crystal  space group  case  functional  result  experimental value
silver antimony telluride (AgSbTe<sub>2</sub>)  Amm2  -  r2SCAN  volumetric mass density 7.196 g/cm3; mean NN distance 2.936 angstrom; a 4.278 angstrom; unit cell dimension b 6.074 angstrom; unit-cell edge length c 8.610 angstrom; mean distance between the silver site and the 6 closest atoms 2.966 angstrom  AgSbTe2 (Fm-3m): density 7.12 g/cm³ (composition may be Ag19Sb29Te52)
FePt2Cu  I4/mmm  (112) surface  r2SCAN  surface energy γ 1.86 J m-2  -
ordered Ta<sub>1.5</sub>Nb<sub>1.5</sub>Rh  R32  -  r2SCAN  ⟨ε<sub>2</sub>^inter⟩ (800–2500 nm) 63  -
SrY<sub>2</sub>Si<sub>6</sub>  P6/mmm  -  r2SCAN  main component V<sub>zz</sub> of the EFG tensor at Sr 1.04 ×10²¹ V/m²; asymmetry parameter of the electric field gradient at Sr 0.00; modulus of the strontium nuclear quadrupole coupling e²Qq/h 7.68 MHz; highest Sr NQR frequency 1.28 MHz; main component V<sub>zz</sub> of the EFG tensor at Y -1.86 ×10²¹ V/m²; asymmetry parameter of the electric field gradient at Y 0.00  -
SnSi3S8  C2  -  HSE06  ΔE<sub>f</sub> -0.63 eV per atom  -
Cu<sub>3</sub>SeS<sub>2</sub>  Imm2  -  r2SCAN  average volume per atom 18.1 Å³ per atom  -
Ca2Rh3Cd  R-3m  on the lattice of Ca2Rh3Zn  r2SCAN  lowest zone-center optical phonon frequency (negative if imaginary) 73.92 cm^-1  -
CeCu3Mn4O12  #204  -  r2SCAN+U  asymmetry parameter of the electric field gradient at Mn 0.00; modulus of the manganese nuclear quadrupole coupling e²Qq/h 7.89 MHz; highest Mn NQR frequency 2.37 MHz; main component V<sub>zz</sub> of the EFG tensor at O -6.60 ×10²¹ V/m²; asymmetry parameter of the electric field gradient at O 0.89; modulus of the oxygen nuclear quadrupole coupling e²Qq/h 4.08 MHz  -
DyH<sub>2</sub>(111) grown on Cu<sub>3</sub>Sn(100)  -  -  r2SCAN+rVV10  work of separation 1.75 J m-2; smallest cross-interface atomic separation 1.78 angstrom; work function of DyH<sub>2</sub> minus that of Cu<sub>3</sub>Sn -1.79 eV  -
CaSbO<sub>2</sub>Cl  P2<sub>1</sub>/m  under biaxial strain of +2% in the (001) plane  revTPSS  calculated minimum vertical band gap 3.935 eV  -
sodium cadmium sulfate (Na<sub>2</sub>Cd(SO<sub>4</sub>)<sub>2</sub>)  C2/c  -  r2SCAN  mean net atomic charge of Na from Bader analysis 0.91 e; mean net atomic charge of Cd from Bader analysis 1.50 e; mean net atomic charge of S from Bader analysis 4.07 e; mean net atomic charge of O from Bader analysis -1.43 e  -
Rb<sub>2</sub>CdF<sub>2</sub>I<sub>2</sub>  I4/mmm  -  CAM-B3LYP  calculated band gap E<sub>g</sub> 6.44 eV  -
silver chromium disulfide (AgCrS<sub>2</sub>)  R-3m  -  r2SCAN  magnetic moment 0.00 μB per atom  -
TiPd12Au3  P4/mmm  -  r2SCAN  bulk modulus K 179 GPa  -
RbKCaH<sub>4</sub>  I4mm  -  HSE06  ΔE<sub>f</sub> -0.36 eV per atom  -
SrTa<sub>2</sub>S<sub>5</sub>O  Cm  uniaxial [001] strain of +1%  r2SCAN  lowest zone-center optical phonon frequency (negative if imaginary) -46.41 cm^-1; ⟨ε<sub>∞</sub>⟩ 7.129; long-wavelength index of refraction (isotropic average) 2.670  -